Computed values

Measurements on FeCo9 (Fm-3m) find a resistivity of 19 μΩ cm (film, 20 Å thick). Calculations on tetragonal FeCo₉ [P4/m] with phonons alone in PBEsol, with the spins held in order, at 300 K yield a phonon-limited resistivity at 300 K of 2.48 μΩ cm and a phonon-limited mean free path of electrons at 300 K of 61.0 nm. With the Boltzmann equation for a metal (on r²SCAN's electron-phonon coupling, with PBEsol's spin-orbit correction), we obtain for orthorhombic HfB [Cmcm] (spin-orbit: if heavy) a phonon-limited resistivity at 300 K of 17.20 μΩ cm, a phonon-limited resistivity at 300 K along the best direction in r2SCAN, with any correction for spin-orbit coupling of 10.18 μΩ cm, a ratio of the highest to the lowest resistivity by direction in r2SCAN, with any correction for spin-orbit coupling of 2.97, a mean free path of electrons at 300 K in r2SCAN, with any correction for spin-orbit coupling of 7.0 nm, a Drude lifetime of the electrons at 300 K in r2SCAN, with any correction for spin-orbit coupling of 10.9 fs and a resistivity at 300 K of a square wire 8 nm wide in r2SCAN, with any correction for spin-orbit coupling of 15.0 μΩ cm.